Calculated properties

We ran r²SCAN on ClLa2O4Sm [P4/mmm] and found that its conventional cell volume (Z = 1) is 149.2 Å³.

When InSe2Y [R3m] is calculated with PBEsol, the unit-cell volume (hexagonal axes, 12 atoms) is 328.2 Å³.